r²SCAN + SOC gives Ag3VSe3S (R3m) (remark: The undoped crystal's own electrons and holes change the coefficient by 10 μV/K or more up to 10¹⁸ per cm³ at 600 K and up to 10¹⁹ at 900 K, and the second set's often at heavier doping and lower temperature too. Those values hang on the gap, and on giving electrons and holes the same relaxation time. r2SCAN usually makes a gap too narrow. HSE06 gives these bands a gap of 1.53 eV) a undoped Seebeck coefficient (600 K) of 538 μV/K and a undoped Seebeck coefficient (900 K) of 400 μV/K.
HSE06 + SOC predicts that BaTeSe (Imm2) has a undoped Seebeck coefficient (a, 300 K) of 18 μV/K, a undoped Seebeck coefficient (a, 600 K) of 38 μV/K, a undoped Seebeck coefficient (a, 900 K) of 56 μV/K, a undoped Seebeck coefficient (b, 300 K) of 3 μV/K, a undoped Seebeck coefficient (b, 600 K) of -11 μV/K and a undoped Seebeck coefficient (b, 900 K) of -19 μV/K.
r²SCAN + SOC predicts that LaAuSn (P6_3mc) (remark: The undoped crystal's own electrons and holes change the coefficient by 10 μV/K or more up to 10²⁰ per cm³ at 300 K, up to 10²⁰ at 600 K and up to 10²⁰ at 900 K, and the second set's often at heavier doping and lower temperature too. Those values, of which some even have their sign reversed, hang on the overlap, and on giving electrons and holes the same relaxation time. r2SCAN can close a real gap) has a undoped Seebeck coefficient (300 K) of -23 μV/K, a undoped Seebeck coefficient (600 K) of -15 μV/K and a undoped Seebeck coefficient (900 K) of 5 μV/K.
r²SCAN + SOC gives HgCdO2 (C2/m) (remark: The undoped crystal's own electrons and holes change the coefficient by 10 μV/K or more up to 10¹⁸ per cm³ at 900 K, and the second set's often at heavier doping and lower temperature too. Those values hang on the gap, and on giving electrons and holes the same relaxation time. r2SCAN usually makes a gap too narrow. HSE06 gives these bands a gap of 1.97 eV) a undoped Seebeck coefficient (best conducting, 600 K) of -460 μV/K, a undoped Seebeck coefficient (best conducting, 900 K) of -293 μV/K, a undoped Seebeck coefficient (second, 600 K) of -362 μV/K, a undoped Seebeck coefficient (second, 900 K) of -237 μV/K, a undoped Seebeck coefficient (third, 600 K) of -384 μV/K and a undoped Seebeck coefficient (third, 900 K) of -224 μV/K.
HSE06 + SOC gives PbS3 (P2_1/m) a undoped Seebeck coefficient (best conducting, 300 K) of 68 μV/K, a undoped Seebeck coefficient (best conducting, 600 K) of 49 μV/K, a undoped Seebeck coefficient (best conducting, 900 K) of 41 μV/K, a undoped Seebeck coefficient (second, 300 K) of -339 μV/K, a undoped Seebeck coefficient (second, 600 K) of -202 μV/K and a undoped Seebeck coefficient (second, 900 K) of -145 μV/K.
HSE06 + SOC predicts that Cu2MgRh4S8 (R-3m) has a undoped Seebeck coefficient (a, 600 K) of -544 μV/K, a undoped Seebeck coefficient (a, 900 K) of -402 μV/K, a undoped Seebeck coefficient (c, 600 K) of -683 μV/K and a undoped Seebeck coefficient (c, 900 K) of -476 μV/K.
r²SCAN + SOC predicts that Cu2CdGeTe3S (Cm) (remark: The undoped crystal's own electrons and holes change the coefficient by 10 μV/K or more up to 10¹⁸ per cm³ at 300 K, up to 10¹⁹ at 600 K and up to 10²⁰ at 900 K, and the second set's often at heavier doping and lower temperature too. Those values, of which some even have their sign reversed, hang on the gap, and on giving electrons and holes the same relaxation time. r2SCAN usually makes a gap too narrow. HSE06 gives these bands a gap of 0.66 eV) has a undoped Seebeck coefficient (300 K) of -68 μV/K, a undoped Seebeck coefficient (600 K) of -67 μV/K and a undoped Seebeck coefficient (900 K) of -54 μV/K.
r²SCAN + SOC gives ScPt2Si (Cmcm) (remark: The undoped crystal's own electrons and holes change the coefficient by 10 μV/K or more up to 10²¹ per cm³ at 300 K, up to 10²¹ at 600 K and up to 10²¹ at 900 K, and the second set's often at heavier doping and lower temperature too. Those values hang on the overlap, and on giving electrons and holes the same relaxation time) a undoped Seebeck coefficient (c, 300 K) of -3 μV/K, a undoped Seebeck coefficient (c, 600 K) of -10 μV/K and a undoped Seebeck coefficient (c, 900 K) of -17 μV/K.
r²SCAN + SOC predicts that Pd5GaP (P4/mmm) (remark: The undoped crystal's own electrons and holes change the coefficient by 10 μV/K or more up to 10²⁰ per cm³ at 300 K, up to 10²¹ at 600 K and up to 10²¹ at 900 K, and the second set's often at heavier doping and lower temperature too. Those values, of which some even have their sign reversed, hang on the overlap, and on giving electrons and holes the same relaxation time. r2SCAN can close a real gap) has a undoped Seebeck coefficient (300 K) of -2 μV/K, a undoped Seebeck coefficient (600 K) of -4 μV/K and a undoped Seebeck coefficient (900 K) of -5 μV/K.
HSE06 + SOC predicts that Ca2MgSbN (P4/mmm) has a undoped Seebeck coefficient (a, 300 K) of -91 μV/K, a undoped Seebeck coefficient (a, 600 K) of -95 μV/K, a undoped Seebeck coefficient (a, 900 K) of -92 μV/K, a undoped Seebeck coefficient (c, 300 K) of 194 μV/K, a undoped Seebeck coefficient (c, 600 K) of 161 μV/K and a undoped Seebeck coefficient (c, 900 K) of 142 μV/K.
HSE06 + SOC gives CsMo3S3 (P6_3/m) a undoped Seebeck coefficient (300 K) of 0 μV/K, a undoped Seebeck coefficient (600 K) of -2 μV/K and a undoped Seebeck coefficient (900 K) of -2 μV/K.
r²SCAN+U + SOC gives Ba2NiPtO6 (P-3m1) (remark: The undoped crystal's own electrons and holes change the coefficient by 10 μV/K or more up to 10¹⁹ per cm³ at 900 K, and the second set's often at heavier doping and lower temperature too. Those values, of which some even have their sign reversed, hang on the gap, and on giving electrons and holes the same relaxation time. HSE06 gives these bands a gap of 2.47 eV; The holes are so heavy that they may hop rather than move in bands, which the calculation assumes) a undoped Seebeck coefficient (a, 600 K) of -809 μV/K, a undoped Seebeck coefficient (a, 900 K) of -565 μV/K, a undoped Seebeck coefficient (c, 600 K) of -834 μV/K and a undoped Seebeck coefficient (c, 900 K) of -619 μV/K.
HSE06 predicts that Sb8Se9S3 (P-1) has a undoped Seebeck coefficient (900 K) of -546 μV/K.
r²SCAN + SOC gives Al2Te5 (I4/m) (remark: The undoped crystal's own electrons and holes change the coefficient by 10 μV/K or more up to 10¹⁸ per cm³ at 900 K, and the second set's often at heavier doping and lower temperature too. Those values hang on the gap, and on giving electrons and holes the same relaxation time. r2SCAN usually makes a gap too narrow. HSE06 gives these bands a gap of 1.58 eV) a undoped Seebeck coefficient (a, 900 K) of 50 μV/K and a undoped Seebeck coefficient (c, 900 K) of -401 μV/K.
HSE06 + SOC predicts that NaCd4P3 (R-3m) has a undoped Seebeck coefficient (600 K) of -403 μV/K and a undoped Seebeck coefficient (900 K) of -274 μV/K.
HSE06 + SOC gives SrAu2SnSe4 (I222) a undoped Seebeck coefficient (900 K) of 112 μV/K.
r²SCAN + SOC predicts that CaSn2Se3 (Immm) (remark: The undoped crystal's own electrons and holes change the coefficient by 10 μV/K or more up to 10¹⁹ per cm³ at 900 K, and the second set's often at heavier doping and lower temperature too. Those values hang on the gap, and on giving electrons and holes the same relaxation time. r2SCAN usually makes a gap too narrow. HSE06 gives these bands a gap of 0.72 eV) has a undoped Seebeck coefficient (a, 300 K) of 415 μV/K, a undoped Seebeck coefficient (a, 600 K) of 134 μV/K, a undoped Seebeck coefficient (a, 900 K) of 58 μV/K, a undoped Seebeck coefficient (b, 300 K) of 23 μV/K, a undoped Seebeck coefficient (b, 600 K) of 1 μV/K and a undoped Seebeck coefficient (b, 900 K) of -3 μV/K.
HSE06 + SOC predicts that Ge2AsS2 (C2/m) has a undoped Seebeck coefficient (300 K) of 5 μV/K, a undoped Seebeck coefficient (600 K) of 10 μV/K and a undoped Seebeck coefficient (900 K) of 14 μV/K.
r²SCAN + SOC predicts that Ca2Zn2P3 (C2/m) (remark: The undoped crystal's own electrons and holes change the coefficient by 10 μV/K or more up to 10¹⁸ per cm³ at 600 K and up to 10¹⁹ at 900 K, and the second set's often at heavier doping and lower temperature too. Those values hang on the gap, and on giving electrons and holes the same relaxation time. r2SCAN usually makes a gap too narrow. HSE06 gives these bands a gap of 0.98 eV) has a undoped Seebeck coefficient (third, 300 K) of -372 μV/K, a undoped Seebeck coefficient (third, 600 K) of -256 μV/K and a undoped Seebeck coefficient (third, 900 K) of -202 μV/K.
HSE06 + SOC predicts that Ca2Ir2Si (C2/c) has a undoped Seebeck coefficient (third, 300 K) of -8 μV/K, a undoped Seebeck coefficient (third, 600 K) of -12 μV/K and a undoped Seebeck coefficient (third, 900 K) of -13 μV/K.
r²SCAN + SOC gives La2Ti2O5S2 (I4/mmm) (remark: The undoped crystal's own electrons and holes change the coefficient by 10 μV/K or more up to 10¹⁸ per cm³ at 900 K, and the second set's often at heavier doping and lower temperature too. Those values hang on the gap, and on giving electrons and holes the same relaxation time. r2SCAN usually makes a gap too narrow. HSE06 gives these bands a gap of 1.98 eV) a undoped Seebeck coefficient (600 K) of -68 μV/K and a undoped Seebeck coefficient (900 K) of -98 μV/K.
r²SCAN + SOC gives Sb2OTe2 (C2/m) (remark: The undoped crystal's own electrons and holes change the coefficient by 10 μV/K or more up to 10¹⁹ per cm³ at 300 K, up to 10²⁰ at 600 K and up to 10²⁰ at 900 K, and the second set's often at heavier doping and lower temperature too. Those values, of which some even have their sign reversed, hang on the gap, and on giving electrons and holes the same relaxation time. r2SCAN usually makes a gap too narrow. HSE06 gives these bands a gap of 0.35 eV) a undoped Seebeck coefficient (third, 300 K) of 182 μV/K, a undoped Seebeck coefficient (third, 600 K) of 139 μV/K and a undoped Seebeck coefficient (third, 900 K) of 127 μV/K.
r²SCAN + SOC gives Cu2ZnSiTe2Se2 (Fmm2) (remark: The undoped crystal's own electrons and holes change the coefficient by 10 μV/K or more up to 10¹⁹ per cm³ at 600 K and up to 10¹⁹ at 900 K, and the second set's often at heavier doping and lower temperature too. Those values, of which some even have their sign reversed, hang on the gap, and on giving electrons and holes the same relaxation time. r2SCAN usually makes a gap too narrow. HSE06 gives these bands a gap of 0.85 eV) a undoped Seebeck coefficient (a, 300 K) of 87 μV/K, a undoped Seebeck coefficient (a, 600 K) of 28 μV/K, a undoped Seebeck coefficient (a, 900 K) of 6 μV/K, a undoped Seebeck coefficient (b, 300 K) of -502 μV/K, a undoped Seebeck coefficient (b, 600 K) of -318 μV/K and a undoped Seebeck coefficient (b, 900 K) of -235 μV/K.
r²SCAN + SOC gives MgZrN2 (R-3m) a undoped Seebeck coefficient (a, 900 K) of -444 μV/K and a undoped Seebeck coefficient (c, 900 K) of -289 μV/K.